DFT results

When La<sub>3</sub>Ni<sub>3</sub>Sn (P6<sub>3</sub>/m, #176) is calculated with r2SCAN, the volume is 24.5 Å³/atom. When Rb<sub>2</sub>PdS<sub>2</sub> (Immm, #71) ([100] axis strained uniaxially by +1%) is calculated with PBEsol, the volume is 25.7 Å³/atom. When Ca<sub>4</sub>AuSb<sub>2</sub> (I-42d, #122) is calculated with r2SCAN, the volume is 29.4 Å³/atom. We ran r²SCAN+rVV10 on LaTh<sub>3</sub>Te<sub>4</sub> (P4/mmm, #123) and found that its volume is 28.8 Å³/atom. When Fr<sub>2</sub>ZnS<sub>2</sub> (Ibam, #72) is calculated with r²SCAN+rVV10, the volume is 32.9 Å³/atom. When ZrIrPdCu (Pmmm, #47) is calculated with r2SCAN, the volume is 15.2 Å³/atom. When In2AlGaSe6 (P1) (at 8 GPa) is calculated with PET-OMAD-S+D3(BJ) (machine-learned potential), the volume is 21.5 Å³/atom. When NaBi2IrO6 (P21/c) is calculated with r2SCAN, the volume is 13.6 Å³/atom. When Na<sub>2</sub>InSbI<sub>5</sub>Br (P1, #1) is calculated with LDA, the volume is 35.2 Å³/atom. When InGa<sub>3</sub>BAs<sub>5</sub> (R3m, #160) (pressurized to 4 GPa) is calculated with PET-OMAD-S (machine-learned potential), the volume is 20.8 Å³/atom. We ran r²SCAN+rVV10 on K<sub>2</sub>SbAs (P2<sub>1</sub>/c, #14) and found that its volume is 33.8 Å³/atom. We ran HISS on AuAlSe<sub>2</sub> (C2/m, #12) and found that its volume is 22.7 Å³/atom.